Calculated properties

Task: estimate the r²SCAN result for LuAu$_{3}$ [I4/mmm].
Answer: crystal density 16.68 g/cm³, decomposition energy (negative if stable) 44 meV/atom, cohesive energy per atom 4.34 eV/atom and density of states at the Fermi energy 0.36 per eV per atom